Simulation summary

cubic NpPtGa (P213) was studied in DFT (r2SCAN), where its density equals 12.19 g/cm³, its energy above competing phases equals 118 meV/atom, its cohesive energy equals 5.13 eV/atom and its states at Fermi level equals 0.39 per eV per atom.
CsK2P (Fm-3m) was studied in DFT (r2SCAN), where its density equals 3.01 g/cm³, its energy above competing phases equals 18 meV/atom and its cohesive energy equals 1.76 eV/atom.
Within r2SCAN+rVV10, orthorhombic RbTiCl3 (Cmcm) is found to have a density of 3.13 g/cm³, an energy above competing phases of -36 meV/atom and a cohesive energy of 4.03 eV/atom.
Within DFT (r2SCAN), monoclinic MoOsIr (P2/m) is found to have a density of 18.28 g/cm³, a cohesive energy of 7.17 eV/atom and a states at Fermi level of 0.59 per eV per atom.
rhombohedral LiMg7Si3P (R3m) was studied in DFT (r2SCAN), where its density equals 1.97 g/cm³ and its cohesive energy equals 2.92 eV/atom.
Within rev-vdW-DF2, monoclinic HgAs2 (C2/m) is found to have a density of 7.83 g/cm³ and a states at Fermi level of 0.20 per eV per atom.
Within r2SCAN+D4, cubic tungsten(VI) oxide (I23) is found to have a density of 7.32 g/cm³. Experiment gives WO3 (P21/c) a density of 7.16 g/cm³ (specific gravity).
Rb2Cd2O3 (P21/c) was studied in DFT (r2SCAN), where its density equals 5.42 g/cm³, its energy above competing phases equals -7 meV/atom and its cohesive energy equals 2.99 eV/atom.
orthorhombic KBiTiS4 (Pmma) was studied in r2SCAN+rVV10, where its density equals 3.69 g/cm³, its energy above competing phases equals 58 meV/atom and its cohesive energy equals 4.09 eV/atom.
Within DFT (r2SCAN), hexagonal lanthanum oxysulfide (P-3m1) is found to have a density of 5.72 g/cm³ and a cohesive energy of 6.76 eV/atom. When La2O2S (P-3m1) is measured, the density is 5.81 g/cm³ (hexagonal).
Within r2SCAN+rVV10, orthorhombic silver copper sulfide (Cmcm) is found to have a density of 6.35 g/cm³, an energy above competing phases of 30 meV/atom and a cohesive energy of 3.62 eV/atom. In the lab, it shows a density of 6.194 g/cm³ (stromeyerite, X-ray density).
Within DFT-PBE, tetragonal CsFeO2 (P41212) is found to have a density of 4.84 g/cm³, an energy above competing phases of -137 meV/atom and a cohesive energy of 4.47 eV/atom.
In3GaSn (P21/m) was studied in DFT (r2SCAN), where its density equals 7.00 g/cm³, its energy above competing phases equals 69 meV/atom, its cohesive energy equals 2.59 eV/atom and its states at Fermi level equals 0.45 per eV per atom.
tetragonal Os2TlP2 (I4/mmm) was studied in r2SCAN+rVV10, where its density equals 10.58 g/cm³, its energy above competing phases equals 285 meV/atom, its cohesive energy equals 5.41 eV/atom and its states at Fermi level equals 0.50 per eV per atom.
SrGdAgS3 (C2/m) was studied in r2SCAN+rVV10, where its density equals 5.27 g/cm³, its energy above competing phases equals 37 meV/atom and its cohesive energy equals 4.93 eV/atom.
hexagonal thallium bismuth selenide (P63/mmc) was studied in r2SCAN+rVV10, where its density equals 8.05 g/cm³ and its cohesive energy equals 3.08 eV/atom.
Within r2SCAN+rVV10, cubic Ni3Ga7 (Im-3m) is found to have a density of 7.62 g/cm³, a cohesive energy of 3.91 eV/atom and a states at Fermi level of 0.21 per eV per atom.
Within r2SCAN+U+rVV10, orthorhombic CoReO4 (Immm) is found to have a density of 8.06 g/cm³.
orthorhombic La2AlGe2 (Immm) was studied in DFT (r2SCAN), where its density equals 6.08 g/cm³, its energy above competing phases equals 74 meV/atom, its cohesive energy equals 4.63 eV/atom and its states at Fermi level equals 0.40 per eV per atom.
Mg2Au3PaO6 (C2/m) was studied in DFT (r2SCAN), where its density equals 9.52 g/cm³, its energy above competing phases equals 33 meV/atom and its cohesive energy equals 5.21 eV/atom.
cubic Li2ThPb (Fm-3m) was studied in DFT (r2SCAN), where its density equals 8.77 g/cm³, its energy above competing phases equals 224 meV/atom, its cohesive energy equals 3.12 eV/atom and its states at Fermi level equals 0.47 per eV per atom.
Within DFT (r2SCAN), MgWSi2 (P4/mmm) is found to have a density of 7.10 g/cm³, an energy above competing phases of 337 meV/atom, a cohesive energy of 4.67 eV/atom and a states at Fermi level of 0.58 per eV per atom.
monoclinic lead magnesium tungstate (C2/m) was studied in DFT (r2SCAN), where its density equals 9.41 g/cm³, its energy above competing phases equals 7 meV/atom and its cohesive energy equals 5.33 eV/atom. In experiments on Pb2MgWO6 (C2221), the density is 9190 kg/m³.
rhombohedral BiGeTe3 (R-3) was studied in DFT (LDA), where its density equals 7.03 g/cm³ and its states at Fermi level equals 0.00 per eV per atom.
Within DFT (r2SCAN), tetragonal barium disilicide (I41/amd) (no spin) is found to have a density of 4.15 g/cm³, a cohesive energy of 4.18 eV/atom and a states at Fermi level of 0.32 per eV per atom. Experimentally, BaSi2 (orthorhombic BaSi2 type, Pnma) has a density of 3.54 g/cm³.
Within DFT (r2SCAN), hexagonal OsIrZn2 (P63/mmc) is found to have a density of 15.34 g/cm³, a cohesive energy of 4.53 eV/atom and a states at Fermi level of 0.44 per eV per atom.
orthorhombic CsMn2O3 (C2221) was studied in r2SCAN+U, where its density equals 4.02 g/cm³.
Within rev-vdW-DF2, Lu2OBrCl5 (Cm) (no spin) is found to have a density of 4.29 g/cm³.
ScGaO3 (Cm) was studied in DFT-PBE, where its density equals 4.654 g/cm³, its mean distance to the nearest neighbour equals 1.962 Å, its lattice constant a equals 12.01 Å, its lattice constant b equals 3.130 Å, its lattice constant c equals 6.448 Å and its β of the conventional cell equals 106.6 °.
Within DFT (r2SCAN), La2Au3Sn6 (I4mm) is found to have a density of 9.19 g/cm³, an energy above competing phases of 40 meV/atom, a cohesive energy of 3.96 eV/atom and a states at Fermi level of 0.42 per eV per atom.
tetragonal Ba3Hf2Ta2O12 (P-4m2) was studied in DFT (r2SCAN), where its density equals 8.02 g/cm³, its energy above competing phases equals 16 meV/atom and its cohesive energy equals 7.09 eV/atom.
orthorhombic aluminium oxyiodide (Pca21) was studied in r2SCAN+rVV10, where its density equals 4.17 g/cm³, its energy above competing phases equals 80 meV/atom and its cohesive energy equals 4.80 eV/atom.